Computed values

When TiNbGaC (P-6m2) is calculated with HSEsol, the volume of the unit cell is 108.3 Å³, the number of atoms in the cell is 8 and the volume per atom is 13.54 Å³.
We ran r²SCAN on Sc4GaSe2S (P2/m) and found that its volume of the conventional unit cell (Z = 1) is 159.8 Å³ and its volume per atom is 19.97 Å³.